DFT results

## beta-PbO [Pbcm], sheet, 2 layers
PBE+D3(BJ) results
cleavage energy: 0.41 J/m²

## OsNbB [Pmma]
DFT-r2SCAN results
density: 13.23 g/cm³
cohesive energy: 7.48 eV/atom
states at Fermi level: 0.44 per eV per atom

## LaPt [Fm-3m]
PBEsol, Reuss's bound at 300 K results
Reuss bulk modulus at 300 K by PBEsol: 81.7 GPa

## antiperovskite AlTi3C
DFT-r2SCAN results
density of states within about 0.2 eV of the Fermi level: 0.564 states/eV per atom